Computed values

[r2SCAN+SOC] TiMnPd₂ in I4/mmm, no. 139: magnetic anisotropy constant = -0.70 MJ/m³, magnetic anisotropy energy = -0.26 meV per magnetic atom
[r2SCAN+SOC] BiTiRuO₆ in P312, no. 149: magnetic anisotropy constant = 0.20 MJ/m³, magnetic anisotropy energy = 0.14 meV per magnetic atom